| Compound | Symmetry | Functional | Result |
|---|---|---|---|
| GaTi₄C₂O | P6̄m2 | DFT-PBEsol | unit cell volume (Z = 1) 92.09 Å³ |
| Bi₃Al₂Ga | Imm2 | r²SCAN+SOC | unit cell volume (Z = 2) 388.8 Å³; volume per atom 32.40 Å³ |
| ZrLi₄S₄ | I4̄2m | DFT (r2SCAN) | unit cell volume 399.0 Å³; number of atoms in the cell 18 |
| In2Ga2Te3S3 | Cm | PET-OMat-S+D3(BJ) (machine-learned potential) | volume of the conventional unit cell 532.1 Å³; number of formula units Z 2 |